Calculated properties

Crystal & Space group & Method & Softest optical mode frequency at q = 0 (negative if unstable) [cm⁻¹] \\
\hline
Ag2Cl6PbSr & R-3, No. 148 & DFT (PBEsol) & 36.73 \\